{"formula": "Ta4C3N", "sg": "I4/mmm, no. 139", "xc": "DFT-r2SCAN", "net moment [μB/formula unit]": 0.00}
{"formula": "RbIn3S5", "sg": "P2/m", "xc": "r2SCAN+rVV10", "net magnetic moment [μB/formula unit]": 0.00}
{"formula": "Li2Au", "sg": "Fm-3m, no. 225", "xc": "DFT-r2SCAN", "total magnetic moment [μB per formula unit]": 0.00}
{"formula": "KYCdTe3", "sg": "R3m, no. 160", "xc": "r2SCAN+rVV10", "magnetic moment [μB per formula unit]": 0.00}
{"formula": "TlMnFeS3", "sg": "C2221", "xc": "DFT-r2SCAN", "magnetic moment [μB/formula unit]": 0.00}
{"formula": "Li4TaO5", "sg": "I4/m, no. 87", "xc": "DFT-PBEsol", "net moment [μB/formula unit]": 1.0}
{"formula": "As16S17", "sg": "P1", "xc": "r2SCAN+rVV10", "total magnetic moment [μB per formula unit]": 0.00}
{"formula": "PtCo3Ge2Si2", "sg": "Amm2, no. 38", "xc": "DFT-PBE", "remark": "another spin order may be lower", "magnetic moment [μB/formula unit]": 1.51}
{"formula": "cubic SrRuO3", "sg": "Pm-3m, no. 221", "xc": "DFT (LDA)", "remark": "doubtful", "total magnetic moment per formula unit [μB]": 1.14}
{"formula": "CeLu2WO6", "sg": "R3", "xc": "DFT-r2SCAN", "net magnetic moment [μB per formula unit]": 0.00}
{"formula": "Sr2HoNbO6", "sg": "I4/m, no. 87", "xc": "DFT-r2SCAN", "remark": "4f moments left out", "net moment per formula unit [μB]": 0.00}
{"formula": "RbSbSe2", "sg": "C2/c", "xc": "r2SCAN+rVV10", "magnetic moment [μB/formula unit]": 0.00}
{"formula": "Gd5Ru3Al2", "sg": "I213", "xc": "PBE+U", "remark": "another spin order may be lower", "magnetic moment [μB per formula unit]": 35.98}
{"formula": "SrRu2Ge2", "sg": "I4/mmm, no. 139", "xc": "DFT-r2SCAN", "total magnetic moment [μB/formula unit]": 0.00}
{"formula": "HfVSe2Te2", "sg": "P-6m2, no. 187", "xc": "BEEF-vdW", "remark": "another spin order may be lower", "total magnetic moment [μB per formula unit]": 1.10}
{"formula": "YIn2", "sg": "P6_3/mmc, no. 194", "xc": "DFT-r2SCAN", "magnetic moment [μB/formula unit]": 0.00}